Simulation summary

Cs₃Ga₄NaTe₆ [C2/m] | r2SCANh | net magnetic moment: 0.00 μB/formula unit